Computed values

Q: What does PBEsol give for Ni4Pd3Fe [I4/mmm, no. 139]?
A: The volume of the unit cell is 195.2 Å³ and the number of formula units Z is 2.

Q: What does r2SCAN give for CrFeSr2Se6 [Fm-3m, no. 225]?
A: The volume of the unit cell (40 atoms) is 975.2 Å³.

Task: estimate the r2SCAN result for FeCo4Ga3 [R-3m].
Answer: volume of the unit cell (hexagonal axes, 24 atoms) 279.6 Å³

Q: What does r2SCAN give for Ti7CuC6N2 [Fm-3m]?
A: The volume of the unit cell (Z = 4) is 634.9 Å³.

Q: What does r2SCAN give for InSbF6 [C2/m, no. 12]?
A: The volume of the unit cell (16 atoms) is 287.2 Å³.

Q: What does r2SCAN+rVV10 give for MnAs2S4 [C2/m, no. 12]?
A: The volume of the unit cell (28 atoms) is 594.7 Å³.

Q: What does PBEsol+D3(BJ) give for CuRbO2 [Cmcm, no. 63]?
A: The volume of the unit cell (16 atoms) is 293.1 Å³.

Task: estimate the r2SCAN+U+rVV10 result for CrVF7 [C2].
Answer: volume of the unit cell (Z = 4) 416.5 Å³

Task: estimate the r2SCAN result for Cu3Ni3Ti2 [Pmm2, no. 25].
Answer: volume of the unit cell 95.92 Å³, number of atoms in the cell 8 and volume per atom 11.99 Å³

Task: estimate the vdW-DF2 result for ordered Ge0.5Si0.5O2 [Cmmm, no. 65].
Answer: volume of the unit cell 111.2 Å³ and number of atoms in the cell 12

Q: What does PET-MAD-S 1.6+D3(BJ) (machine-learned potential) give for AsTaF8 [Cmmm]?
A: The volume of the unit cell (Z = 2) is 281.3 Å³ and the volume per atom is 14.06 Å³.

Q: What does LDA give for ScGeBiTe4 [R3m, no. 160]?
A: The volume of the unit cell (hexagonal axes, Z = 3) is 604.7 Å³.

Q: What does r2SCAN+rVV10 give for Bi2YLu [R-3m, no. 166]?
A: The volume of the unit cell (hexagonal axes) is 362.8 Å³ and the number of atoms in the cell is 12.

Task: estimate the r2SCAN result for In2AgY2 [Pmc2_1, no. 26].
Answer: volume of the unit cell (30 atoms) 742.5 Å³ and volume per atom 24.75 Å³

Q: What does r2SCAN give for MoBa2O5 [I4cm, no. 108]?
A: The volume of the unit cell is 572.5 Å³ and the number of atoms in the cell is 32.

Q: What does HSE06 give for NbCsO3 [P4mm, no. 99]?
A: The volume of the unit cell (5 atoms) is 90.37 Å³ and the volume per atom is 18.07 Å³.

Task: estimate the PBEsol result for LaAgMgCa [Imm2, no. 44].
Answer: volume of the unit cell (8 atoms) 218.3 Å³

Task: estimate the PBEsol result for AgZn3 [P-6m2, no. 187].
Answer: volume of the unit cell 58.89 Å³ and number of atoms in the cell 4

Task: estimate the AM05 result for Rh2ZnGe3 [Fmm2].
Answer: volume of the unit cell (24 atoms) 366.3 Å³

Task: estimate the PBEsol result for Al4AsSb3 [Pmm2].
Answer: volume of the unit cell 219.8 Å³ and number of formula units Z 1

Q: What does PBEsol give for Ni2B [I4/mcm, no. 140]?
A: The volume of the unit cell (Z = 4) is 101.9 Å³.

Task: estimate the PBEsol result for Ni2GeSi [P2_1/m, no. 11].
Answer: volume of the unit cell 99.83 Å³, number of formula units Z 2 and volume per atom 12.48 Å³

Q: What does r2SCAN+rVV10 give for SrSnO3 [R-3]?
A: The volume of the unit cell (hexagonal axes, 30 atoms) is 437.4 Å³ and the volume per atom is 14.58 Å³.

Task: estimate the r2SCAN result for GaAsO4·H2O [C2/c, no. 15].
Answer: volume of the unit cell (Z = 4) 361.8 Å³

Task: estimate the optPBE-vdW result for KIO3 [R3c, no. 161].
Answer: volume of the unit cell (hexagonal axes, Z = 6) 545.4 Å³

Q: What does LDA give for AgNa2RbSO [Pmn2_1, no. 31]?
A: The volume of the unit cell is 269.5 Å³ and the number of formula units Z is 2.

Task: estimate the r2SCAN+rVV10 result for WNb6Pd [I4/mmm].
Answer: volume of the unit cell 275.6 Å³ and number of formula units Z 2

Q: What does CHGNet 0.3.0+D3(BJ) (machine-learned potential) give for TiF2Br2 [Cmmm, no. 65]?
A: The volume of the unit cell (10 atoms) is 251.0 Å³.

Task: estimate the r2SCAN result for GdAg2 [I4/mmm].
Answer: volume of the unit cell 131.0 Å³, number of formula units Z 2 and volume per atom 21.83 Å³

Q: What does HSE06+D3 give for BiMgNa [Pnma, no. 62]?
A: The volume of the unit cell is 309.0 Å³ and the number of formula units Z is 4.

Task: estimate the r2SCAN result for Co4VTi3 [P4/mmm, no. 123].
Answer: volume of the unit cell 104.1 Å³, number of formula units Z 1 and volume per atom 13.01 Å³

Q: What does PBE give for AlInO3 [R32, no. 155]?
A: The volume of the unit cell (hexagonal axes, Z = 6) is 326.9 Å³.